Calculated properties

When the antimony–vacancy pair moving on the silicon sublattice in 3C-silicon carbide (neutral, unpaired electrons: 1) is calculated with HSE06 hybrid DFT, the migration barrier (in all three dimensions) is 5.05 eV and the top of the highest hop in which the guest moves is 4.39 eV.
When diffusion of interstitial gold in zinc blende aluminum arsenide (-1 charge state) is calculated with r2SCAN meta-GGA, the migration barrier (in all three dimensions) is 0.79 eV.
We ran RPA+ on r2SCAN's orbitals on F migration by the vacancy mechanism in HfO2 (polar orthorhombic, on O's site, paired with a vacancy of O, charge +1) (remark: At the highest saddle the closed shell isn't the lowest electronic state; If the spin changes on the way, to 2 unpaired electrons, the barrier in r2SCAN could be as low as 2.42 eV; If the spin changes on the way, to 2 unpaired electrons, the barrier in HSE06 could be as low as 2.57 eV; In r2SCAN, in the smaller cell, this record's own spin lies at only 1.73 eV at the highest saddle of the path with 2 unpaired electrons; r2SCAN's gap at that k-point is only 0.37 eV in one structure, and the RPA is unsure at small gaps; this method missed its lab check) and found that its migration barrier (along [0 0 1]) is 2.69 eV.
We ran HSE06 hybrid DFT on diffusion of interstitial potassium in ordered ferroelectric HZO (+1 charge state) and found that its migration barrier (along [0 0 1]) is 1.58 eV.
When diffusion of interstitial lanthanum in rutile titanium dioxide (+3 charge state) is calculated with r2SCAN meta-GGA (remark: The r2SCAN search in the smaller supercell gave a path whose top lies 0.3 eV above this path's highest saddle in that same cell; r2SCAN's barrier changed by -0.38 eV from the smaller supercell to the larger, so it may not be converged in the cell's size; In r2SCAN a form with the displaced host atom further from the guest, or the host further rearranged, lies up to 0.7 eV below the lowest compact form), the migration barrier (in all three dimensions) is 1.43 eV.
When diffusion of interstitial carbon in θ-alumina (-2 charge state) is calculated with r2SCAN meta-GGA (remark: this method missed its lab check), the migration barrier (along [0 1 0]) is 1.29 eV.